Simulation summary

Tb₂(CN₂)₃ (C2/m, No. 12) by DFT-r2SCAN -> volume of the unit cell (22 atoms) 283.4 Å³
Bi2Se2IBr (Pmn21) by MS2 (remark: doubtful: it relaxed to a cell whose proportions differ from the given one's by over 8%) -> unit cell volume 397.2 Å³, number of atoms in the cell 12, volume per atom 33.10 Å³
Fr2RbAs (P63/mmc) by r2SCAN+rVV10 -> unit-cell volume (Z = 2) 377.0 Å³
HfTiZr2Co2Si6 (Cm) by SevenNet-l3i5 (machine-learned potential) (remark: doubtful: it relaxed to a cell whose proportions differ from the given one's by over 8%) -> unit cell volume 382.3 Å³, number of formula units Z 2
WMo2ReS8 (Pmm2) by GFN1-xTB (tight binding) (remark: doubtful: it relaxed to a cell whose proportions differ from the given one's by over 8%) -> volume of the conventional unit cell 209.4 Å³, number of atoms in the cell 12
NbCo₃ (R-3m, No. 166) by DFT-r2SCAN -> volume of the unit cell (hexagonal axes, 36 atoms) 420.1 Å³
IrNiSi₄ (R-3m, No. 166) by DFT-r2SCAN -> unit-cell volume (hexagonal axes, Z = 3) 255.0 Å³
CdTe by PET-MAD-S 1.6 (machine-learned potential) -> unit cell volume 281.5 Å³, number of formula units Z 4, volume per atom 35.19 Å³
4H diamond (C) by SevenNet-0 (machine-learned potential) -> conventional cell volume 45.68 Å³, number of atoms in the cell 8
cubic BAs (F-43m) by DFT-PBE -> unit cell volume 111.5 Å³, number of formula units Z 4
GaMoO2 (P21/m) by DFT-r2SCAN -> volume of the unit cell (Z = 2) 97.84 Å³, volume per atom 12.23 Å³
CaC2O2N2 (Cc) by r2SCAN+rVV10 -> unit-cell volume (Z = 12) 904.7 Å³
Au₂Ti₅N₄ (R-3m, No. 166) by DFT-r2SCAN -> cell volume V (hexagonal axes) 384.4 Å³, number of formula units Z 3, volume per atom 11.65 Å³
Rh₄Zn₃Sn (I4/mmm, No. 139) by PET-MAD-S 1.6 (machine-learned potential) -> volume of the unit cell (Z = 2) 225.6 Å³, volume per atom 14.10 Å³
K₄MgZnSn₂ (Pmma, No. 51) by DFT-r2SCAN -> conventional cell volume 598.1 Å³, number of formula units Z 2
Al₂V₂S₅ (R3m, No. 160) by r2SCAN+rVV10 -> unit cell volume (hexagonal axes, Z = 3) 510.0 Å³, volume per atom 18.89 Å³
CuHgZn₂InS₅ (P1, No. 1) by DFT-r2SCAN -> volume of the conventional unit cell 213.4 Å³, number of formula units Z 1, volume per atom 21.34 Å³
CdBr3 (C2) by DFT-PBEsol -> conventional cell volume 568.4 Å³, number of formula units Z 4
Ir₂Bi₅O₁₂ (C2/m, No. 12) by DFT-r2SCAN -> unit cell volume 551.3 Å³, number of formula units Z 2, volume per atom 14.51 Å³
CaRh₂Si₂ (I4/mmm, No. 139) by DFT-PBE -> cell volume V (10 atoms) 168.7 Å³, volume per atom 16.87 Å³
Fe₁₄CoNi (I4/mmm, No. 139) by rSCAN -> unit-cell volume (32 atoms) 368.2 Å³, volume per atom 11.51 Å³
LaAu₂Ge₂ (I4/mmm, No. 139) by HSEsol -> cell volume (10 atoms) 203.1 Å³
CsRbGeCl4 (I4mm) by TPSSh -> unit cell volume (Z = 2) 467.5 Å³
LaSeBr (Pnma, No. 62) by DFT-PBEsol -> unit-cell volume 316.9 Å³, number of atoms in the cell 12, volume per atom 26.41 Å³
Ti6RuCu (I4/mmm) by PET-MAD-S 1.6 (machine-learned potential) -> cell volume 252.5 Å³, number of formula units Z 2
Ruddlesden–Popper Sr3Ti2O7 (I4/mmm) by rigid-ion Morse (force field) -> unit-cell volume 315.0 Å³, number of formula units Z 2, volume per atom 13.12 Å³
Ba₄Ru₃O₁₀ (Cmce, No. 64) by BLYP -> volume of the unit cell 1072 Å³, number of atoms in the cell 68
NaLi₂F₃ (I4/mmm, No. 139) by DFT-HSE06 -> unit-cell volume (Z = 2) 127.6 Å³
PtInF₆ (C2/m, No. 12) by rev-vdW-DF2 -> unit cell volume 233.0 Å³, number of atoms in the cell 16, volume per atom 14.56 Å³
MnFe (Pmma, No. 51) by DFT-r2SCAN -> unit cell volume (4 atoms) 53.44 Å³
Bi₂Te₂Se (R-3m, No. 166) by SevenNet-l3i5+D3(BJ) (machine-learned potential) -> cell volume (hexagonal axes, Z = 3) 474.8 Å³
Ba₂SrNb₂As₄ (Pmn2₁, No. 31) by DFT-r2SCAN -> volume of the unit cell 517.7 Å³, number of atoms in the cell 18, volume per atom 28.76 Å³